First-principles data

Compound & Symmetry & Functional & Result \\
\hline
TaVMn$_2$ & No. 65 & MACE-MPA-0 (machine-learned potential) & cell volume (Z = 2) 105.6 Å³ \\
Hf$_3$TiIn$_2$Al$_2$ & No. 107 & PBEsol & cell volume 302.9 Å³; number of atoms in the cell 16; volume per atom 18.93 Å³ \\